First-principles data

We ran r²SCAN+rVV10 on BAs(110) (F-43m) with a Ru(10-11) (P6₃/mmc) overlayer (remark: this method failed a lab check: work of separation) and found that its work of separation is 3.71 J/m². We ran r²SCAN+rVV10 on Fm-3m Pt(100) on P4132 Ta3Al2C(100) and found that its work of separation is 5.79 J/m², its shortest distance across is 1.99 Å and its contact potential is 1.61 eV. We ran r²SCAN+rVV10 on Ni₂Ge(001) (Pnma) with a Pm(0001) (P6₃/mmc) overlayer and found that its work of separation is 3.60 J/m², its shortest distance across is 2.53 Å and its contact potential is -1.39 eV. We ran r²SCAN+rVV10 on Th(100) (Fm-3m) with a Ra(100) (Im-3m) overlayer and found that its work of separation is 0.84 J/m², its shortest distance across is 3.58 Å and its contact potential is -1.21 eV. We ran r²SCAN+rVV10 on Ge₂Sb₂Te₅(0001) (P-3m1) with an Au(111) (Fm-3m) overlayer (remark: this method failed a lab check: work of separation) and found that its work of separation is 0.759 J/m². We ran r²SCAN+rVV10 on MgGeAs₂(110) (I-42d) with a La₂O₃(110) (Ia-3) overlayer and found that its work of separation is 1.41 J/m², its shortest distance across is 1.83 Å and its interface dipole is -2.92 eV. We ran r²SCAN+rVV10 on C2/c Y2SiO5(11-1) on P4/nmm TmOI(001) and found that its work of separation is 0.31 J/m², its shortest distance across is 3.11 Å and its interface dipole is 0.14 eV. When Sc(0001)/β-YF3-structured YF₃(001) is calculated with r²SCAN+rVV10 (remark: this method failed a lab check: a work of adhesion's change between two substrates), the work of separation is 1.21 J/m², the work of adhesion (at most twice the metal's surface energy) is 1.21 J/m² and the contact angle is 101 degrees. When NiAl(110) on W5Si3(101) (W5Si3 structure) is calculated with r²SCAN+rVV10, the work of separation is 3.45 J/m², the work of adhesion (at most twice the metal's surface energy) is 3.45 J/m², the contact angle is 43 degrees and the spacing is 1.95 Å. We ran r²SCAN+rVV10 on PtGe(011) (Pnma) with a ZrTe₅(010) (Cmcm) overlayer and found that its work of separation is 0.37 J/m², its shortest distance across is 2.61 Å and its contact potential is -0.31 eV. When MoSe₂(0001) (P6₃/mmc) with a BaHCl(001) (P4/nmm) overlayer is calculated with r²SCAN+rVV10, the work of separation is 0.237 J/m², the shortest distance across is 3.31 Å and the interface dipole is 0.134 eV. We ran r²SCAN+rVV10 on Ti₅Si₄(100) (P4₁2₁2) with a V₃Sn(111) (Pm-3n) overlayer, fit 2 and found that its work of separation is 4.50 J/m², its shortest distance across is 2.40 Å and its contact potential is 0.218 eV. When Si₃N₄(0001) (P6₃/m) with a Cr₂AlC(0001) (P6₃/mmc) overlayer is calculated with r²SCAN+rVV10 (remark: this method failed a lab check: work of separation), the work of separation is 4.11 J/m². When Cu₂ZnSiTe₄(103) (I-42m) with a Hf(0001) (P6₃/mmc) overlayer, fit 3 is calculated with r²SCAN+rVV10 (remark: this method failed a lab check: work of separation), the work of separation is 2.54 J/m². We ran r²SCAN+rVV10 on CdS(100) (F-43m) with a LaS(100) (Fm-3m) overlayer (remark: this method failed a lab check: work of separation) and found that its work of separation is 1.51 J/m². We ran r²SCAN+rVV10 on Fm-3m RbF(100) on P42/nmc HfO2(001) and found that its work of separation is 0.222 J/m², its shortest distance across is 2.92 Å and its interface dipole is -0.344 eV. When Cd(0001)/lithium niobate-structured LiNbO₃(11−20) is calculated with r²SCAN+rVV10 (remark: this method failed a lab check: a work of adhesion's change between two substrates), the work of separation is 0.40 J/m², the work of adhesion (at most twice the metal's surface energy) is 0.40 J/m² and the contact angle is 97 degrees. We ran r²SCAN+rVV10 on YPO₄(110) (I4₁/amd) with a BaZrO₃(100) (Pm-3m) overlayer and found that its work of separation is 1.14 J/m², its shortest distance across is 2.17 Å and its interface dipole is -1.43 eV. We ran r²SCAN+rVV10 on ZrO₂(111) (P2₁/c) with an AuBr(001) (P4₂/ncm) overlayer and found that its work of separation is 0.268 J/m², its shortest distance across is 3.02 Å and its interface dipole is -0.264 eV. We ran r²SCAN+rVV10 on Cr(110)/rhombohedral perovskite-structured LaAlO₃(11−20) (remark: this method failed a lab check: a work of adhesion's change between two substrates) and found that its work of separation is 1.89 J/m², its work of adhesion (at most twice the metal's surface energy) is 1.89 J/m² and its contact angle is 113 degrees. When NiSi(011) (Pnma) with a TaN(10-11) (P-6m2) overlayer, fit 3 is calculated with r²SCAN+rVV10, the work of separation is 3.85 J/m², the shortest distance across is 1.90 Å and the contact potential is -0.393 eV. When SnSe(100) (Pnma) with an Ag₂GeO₃(011) (P2₁2₁2₁) overlayer is calculated with r²SCAN+rVV10, the work of separation is 1.05 J/m², the shortest distance across is 2.17 Å and the interface dipole is 0.28 eV. We ran r²SCAN+rVV10 on Cu(110) (Fm-3m) with a Ta₅Si₃(110) (I4/mcm) overlayer, fit 3 and found that its work of separation is 4.32 J/m², its shortest distance across is 2.26 Å and its contact potential is -0.221 eV. We ran r²SCAN+rVV10 on Al₂O₃(01-12) (R-3c) with a Fe₄N(111) (Pm-3m) overlayer (remark: this method failed a lab check: work of separation) and found that its work of separation is 1.71 J/m². We ran r²SCAN+rVV10 on Ta₂N(10-10) (P-31m) with a Ti₅Si₃(10-10) (P6₃/mcm) overlayer and found that its work of separation is 4.57 J/m², its shortest distance across is 2.05 Å and its contact potential is -0.61 eV. We ran r²SCAN+rVV10 on a two-layer PbO slab and found that its work of separation is 0.342 J/m², its shear stiffness is 43.1 GPa/nm and its gap between the layers' outermost nuclei is 2.70 Å. We ran r²SCAN+rVV10 on Ru(10-10) (P6₃/mmc) with a PtSn(10-10) (P6₃/mmc) overlayer and found that its work of separation is 3.46 J/m², its shortest distance across is 2.72 Å and its contact potential is -0.343 eV. When WN(10-10) (P-6m2) with a Ti₂N(111) (P4₂/mnm) overlayer is calculated with r²SCAN+rVV10, the work of separation is 4.24 J/m², the shortest distance across is 1.94 Å and the contact potential is -0.77 eV. When ZnO(0001)A (P6₃mc) with an YOF(0001) (R-3m) overlayer is calculated with r²SCAN+rVV10, the work of separation is 1.20 J/m², the shortest distance across is 1.89 Å and the interface dipole is 0.10 eV. We ran r²SCAN+rVV10 on BiSe₂(100) (C2/m) with a LaCuOSe(102) (P4/nmm) overlayer and found that its work of separation is 0.863 J/m², its shortest distance across is 2.51 Å and its interface dipole is -0.633 eV. When MgH₂(110) (P4₂/mnm) with a SrGeO₃(10-1) (C2/c) overlayer is calculated with r²SCAN+rVV10, the work of separation is 0.77 J/m², the shortest distance across is 2.00 Å and the interface dipole is -1.17 eV. We ran r²SCAN+rVV10 on MoSe₂(0001) (P6₃/mmc) with a CdBr₂(0001) (P6₃mc) [4H polytype] overlayer and found that its work of separation is 0.244 J/m², its shortest distance across is 3.64 Å and its interface dipole is -0.0517 eV.